Computed values

- La1 S2 Sc1 (space group R3m): DFT (r2SCAN) Bader volume averaged over La sites 23.9 Å³, Bader volume averaged over Sc sites 11.0 Å³, Bader volume averaged over S sites 25.9 Å³
- calcium tantalum oxynitride (CaTaO$_2$N) (space group Pmc2$_1$): DFT (r2SCAN) largest component of the Pockels tensor 54.3 pm/V, max. electro-optic FOM (n³r) 1054 pm/V, highest n³r normalized by the relative permittivity in the field direction 11.9 pm/V
- Ge1 Ir1 Mn1 Ru1 (space group F$\bar{4}$3m): DFT (r2SCAN) incompressibility 239 GPa
- Ac1 Pb2 S6 U1 (space group R3): r²SCAN+rVV10 shifted to the HSE06 gap calculated absorption onset relative to the band gap 0.05 eV, direct optical absorption onset E$_{onset}$ at 10 μm⁻¹ 2.59 eV, linear absorption coefficient (direct transitions, 589 nm) 0.00 per μm, theoretical maximum power conversion efficiency of a 0.5 μm thick solar cell from direct absorption 15.1 %
- Hf4Ru12C3 (space group P4/mmm): DFT (r2SCAN) magnetization M 0.0 Bohr magnetons per atom
- monoclinic ZrO2 (space group P21/c), Ca on Zr's site next to Sr on Zr's site: PBE0 (remark: the host may rearrange around Ca_Zr–Sr_Zr(0); the host may rearrange around Ca_Zr(0); the host may rearrange around Sr_Zr(0)) E$_{bind}$ (Ca$_{\mathrm{Zr}}$ (q = 0) + Sr$_{\mathrm{Zr}}$ (q = 0) ⇌ (Ca$_{\mathrm{Zr}}$-Sr$_{\mathrm{Zr}}$) (q = 0), energy released on pairing) 1.28 eV
- La3 Li1 S7 Sn1 (space group P6$_3$): hybrid DFT (HSE06) calculated E$_g$^dir 3.34 eV, calculated band gap including spin-orbit coupling 3.07 eV, calculated spin-orbit-corrected direct band-gap energy 3.29 eV; vs experiment: band gap 2.4 eV (hexagonal)
- La1 O6 Sb1 Si1 (space group P$\bar{6}$c2): hybrid DFT (HSE06) calculated E$_{gap}$ 5.8 eV
- Hf3TiO8 (space group P-1): DFT (r2SCAN) number of electrons in occupied 5d states per Hf atom 1.7, centroid of the occupied Hf 5d PDOS (E$_{VBM}$ = 0) -3.43 eV, number of electrons in occupied 3d states per Ti atom 1.9, centroid of the occupied Ti 3d PDOS (E$_{VBM}$ = 0) -3.17 eV, number of electrons in occupied 2p states per O atom 4.9, centroid of the occupied O 2p PDOS (E$_{VBM}$ = 0) -2.42 eV
- Br3 F1 Ru1 (space group P2/c): r²SCAN+rVV10 V$_{zz}$ at the Ru nucleus -14.1 ×10²¹ V/m², EFG asymmetry (Ru) 0.02, magnitude of the Ru quadrupole coupling constant 157 MHz, highest Ru NQR frequency 47.1 MHz, V$_{zz}$ at the F nucleus -12.2 ×10²¹ V/m², EFG asymmetry (F) 0.87
- a-In$_8$Se$_{72}$Te$_{20}$: r²SCAN+rVV10 (remark: a learned potential made the glass) average Born effective charge of In 3.04 e, average Born effective charge of Se -0.71 e, average Born effective charge of Te 1.35 e
- In2 Ir1 Mg4 Pd1 (space group P$\bar{6}$m2): DFT (r2SCAN) Ir–In nearest-neighbor distance 2.67 Å, Pd–In nearest-neighbor distance 2.67 Å, Mg–Ir nearest-neighbor distance 2.72 Å, Mg–Pd nearest-neighbor distance 2.80 Å
- Ag1 Al1 Se1 Te1 (space group Cc): r²SCAN+rVV10 and r²SCAN Fröhlich polaron constant α of conduction electrons 0.279, electron polaron binding energy E$_p$ 8.7 meV, polaron-renormalized electron effective mass 0.15 m₀, hole–LO-phonon Fröhlich coupling α$_h$ 0.502, polaronic binding energy of a hole 16 meV, hole polaron effective mass 0.43 m₀
- Ca2 Ge1 In3 Pt2 (space group Cm): DFT (r2SCAN) Bader volume averaged over Ca sites 13.9 Å³, Bader volume averaged over Pt sites 26.9 Å³, Bader volume averaged over In sites 23.6 Å³, Bader volume averaged over Ge sites 20.8 Å³
- Nb3 Zr1 (space group Cmcm): DFT (r2SCAN) V$_{zz}$ at the Zr nucleus -1.54 ×10²¹ V/m², EFG asymmetry (Zr) 0.82, magnitude of the Zr quadrupole coupling constant 6.55 MHz, highest Zr NQR frequency 1.79 MHz
- amorphous Ge39Sb28Se33: r²SCAN+rVV10 (remark: a learned potential made the glass) mass density ρ$_m$ 5.230 g cm⁻³, E 33.489 GPa, average coordination number 3.110, mean nearest-neighbour bond distance 2.582 Å, formation energy per atom -0.021 eV per atom
- Nb2SnC MAX phase (space group P63/mmc): DFT (r2SCAN) 450 nm reflectance 47 %, 550 nm reflectance 44 %, 633 nm reflectance 51 %, 650 nm reflectance 53 %
- Cr3 Mo1 V6 (space group P2$_1$/m): DFT (r2SCAN) V 3d projected DOS at the Fermi level (states/eV per V atom) 0.95, Mo 4d projected DOS at the Fermi level (states/eV per Mo atom) 0.44, Cr 3d projected DOS at the Fermi level (states/eV per Cr atom) 0.68
- Ge4Si (space group R3m): r²SCAN+SOC mean atomic volume 22 Å3/atom
- B1 Ga4 P5 (space group I$\bar{4}$m2): PET-OMat-S+D3(BJ) (machine-learned potential) c$_{44}$ 70.90 GPa, Hill-averaged Poisson ratio 0.243, theoretical Vickers hardness (H$_v$, empirical model) 8.868 GPa, polycrystalline P-wave velocity 6.529 km/s, shear sound speed (polycrystalline) 3.805 km/s, Debye temperature Θ$_D$ from the average sound velocity 477.7 K
- C2H4AgN5O5 (space group Cc): r²SCAN+rVV10 shear elastic modulus 9.3 GPa, E 25.2 GPa, Poisson ratio 0.35, mass per unit volume 2.88 g cm⁻³, bulk modulus B 24.9 GPa, universal anisotropy index A^U 2.6
- Ga2 Ge1 O5 (space group Pnnm), Ge 3d5/2 level: hybrid DFT (HSE06) E$_B$ measured from E$_{VBM}$ 28.54 eV
- Cr2 Ge1 Te6 Tl2 (space group C2/m): r²SCAN+rVV10 calculated E$_{gap}$ 0.0 eV
- Ag3 Pt1 (space group Pm$\bar{3}$m), under uniaxial strain of +3% in the [111] direction: HSEsol (remark: doubtful: differences from other cells or methods may come from unequal k-meshes, smearings or other settings) wavenumber of the lowest-lying optical phonon at the Brillouin zone centre (negative if imaginary) 109.4 cm^-1
- wurtzite zinc monoxide, interstitial B diffusion, +3 charge state: RPA+ on HSE06's orbitals (remark: this method missed its lab check) migration energy barrier E$_m$ within the (0 0 1) plane 1.22 eV
- Ag3 F1 O4 Se1 (space group P$\bar{4}$3m), positive charge carriers (holes): HSE06 + SOC peak τ-scaled power factor σS²/τ at 300 K 14 ×10¹⁰ W/(m K² s), peak τ-scaled power factor σS²/τ at 600 K 39 ×10¹⁰ W/(m K² s), peak τ-scaled power factor σS²/τ at 900 K 52 ×10¹⁰ W/(m K² s)
- luzonite-type InGa$_3$P$_4$ (space group P$\bar{4}$3m): DFT (r2SCAN) incompressibility 82 GPa
- In4 S9 Y2 (space group P$\bar{3}$c1), temperature: 300, mass of: Y, mass: 121.8: Boltzmann equation in PET-MAD, on a structure that the potential relaxed and DFT didn't, with Y's mass set to 121.8 MLIP-BTE ⟨κ$_l$⟩ at 300 K with one element assigned a different mass 2.79 W/m-K, largest eigenvalue of the κ$_l$ tensor at 300 K (Peierls–Boltzmann equation, machine-learned force field, mass of one species rescaled) 3.29 W/m-K, lattice thermal conductivity along the least conductive direction at 300 K (BTE, machine-learned potential, atomic mass of one element changed) 2.55 W/m-K, MLIP-BTE phonon thermal conductivity anisotropy factor (highest/lowest direction) at 300 K with one element's atomic mass modified 1.29, isotopically pure κ$_{lat}$ at 300 K (orientational average, phonon BTE, machine-learned force field, mass substitution on one element) 2.86 W/m-K, phonon ⟨Γ/ω⟩ at 300 K (MLIP, BTE, modified mass for one element) 3.16 %
- cubic yttrium sesquioxide (space group Ia$\bar{3}$), Y 3d5/2 level: hybrid DFT (HSE06) E$_B$ measured from E$_{VBM}$ 152.83 eV
- In11 Mg9 Ni4 (space group Cmmm): DFT (r2SCAN) E$_f$ -0.1 eV per atom
- Ag1 Mg2 Np1 O6 (space group R3): DFT (r2SCAN) Np–O nearest-neighbor distance 2.01 Å, Mg–O nearest-neighbor distance 2.05 Å, Ag–O nearest-neighbor distance 2.29 Å
- As4 Ba2 Mg2 U1 (space group C2/m): r²SCAN+rVV10 V$_{zz}$ at the Ba nucleus -2.47 ×10²¹ V/m², EFG asymmetry (Ba) 0.25, magnitude of the Ba quadrupole coupling constant 14.1 MHz, highest Ba NQR frequency 7.13 MHz, V$_{zz}$ at the Mg nucleus 0.73 ×10²¹ V/m², EFG asymmetry (Mg) 0.26